Computed values

Cu2YbSr2O4Cl2 (I4/mmm, No. 139) / r²SCAN+U / E_hull 75 meV atom⁻¹ / DOS(E_F) 0.52 per eV per atom / unrenormalized Sommerfeld coefficient γ_0 13.4 mJ/(mol K²) / crystal density 5.95 g/cm3 / formation enthalpy with spin-orbit coupling -2.353 eV atom⁻¹
Ga2Sr5 (Ibam, No. 72) / r²SCAN / E_hull 40 meV atom⁻¹ / cohesive energy E_c 2.35 eV atom⁻¹ / DOS(E_F) 0.16 per eV per atom / unrenormalized Sommerfeld coefficient γ_0 2.59 mJ/(mol K²) / crystal density 3.69 g/cm3
Rh3TbC (Pm-3m, No. 221) / r²SCAN / E_hull 12 meV atom⁻¹ / DOS(E_F) 0.10 per eV per atom / unrenormalized Sommerfeld coefficient γ_0 1.20 mJ/(mol K²) / crystal density 11.13 g/cm3
La3YRh8 (R3m) / r²SCAN / E_hull 14 meV atom⁻¹ / cohesive energy E_c 5.68 eV atom⁻¹ / DOS(E_F) 0.42 per eV per atom / unrenormalized Sommerfeld coefficient γ_0 11.8 mJ/(mol K²) / crystal density 9.99 g/cm3
Ba3CrNb2O9 (P-3m1) / r²SCAN+U / E_hull 7 meV atom⁻¹ / DOS(E_F) 0.15 per eV per atom / unrenormalized Sommerfeld coefficient γ_0 5.4 mJ/(mol K²) / crystal density 6.60 g/cm3
IrW2B2 (Immm, No. 71) / r²SCAN / E_hull 56 meV atom⁻¹ / cohesive energy E_c 7.41 eV atom⁻¹ / DOS(E_F) 0.36 per eV per atom / unrenormalized Sommerfeld coefficient γ_0 4.25 mJ/(mol K²) / crystal density 17.09 g/cm3 / formation enthalpy with spin-orbit coupling -0.298 eV atom⁻¹
ZnMn2C (P6_3/mmc, No. 194) / r²SCAN / E_hull 20 meV atom⁻¹ / cohesive energy E_c 3.97 eV atom⁻¹ / DOS(E_F) 0.35 per eV per atom / unrenormalized Sommerfeld coefficient γ_0 3.36 mJ/(mol K²) / crystal density 6.80 g/cm3
Cu2Y2Se (R-3m, No. 166) / r²SCAN / E_hull 18 meV atom⁻¹ / cohesive energy E_c 4.66 eV atom⁻¹ / DOS(E_F) 0.56 per eV per atom / unrenormalized Sommerfeld coefficient γ_0 6.55 mJ/(mol K²) / crystal density 6.04 g/cm3